Computed values

When Nb₂(PO₄)₃ in C2/c, No. 15 is calculated with DFT (r2SCAN), the current spin polarization is 100 %.
When Co₃Pt₇ in C2/m, No. 12 is calculated with DFT (r2SCAN), the current spin polarization is 23 %.
We ran r2SCAN+rVV10 on Ba2AuUS5 in Cmc21 and found that its current spin polarization is 19 %.
We ran r2SCAN+U on K₃CaCe₂O₆ in C2/m, No. 12 and found that its current spin polarization is 100 %.
When Ag₂InF₆ in P2₁/c, No. 14 is calculated with DFT (r2SCAN), the current spin polarization is -100 %.
We ran r2SCAN+rVV10 on C₄₀H₂₄F₄N₂O₈Ru₂ in P1̄, No. 2 and found that its current spin polarization is -100 %.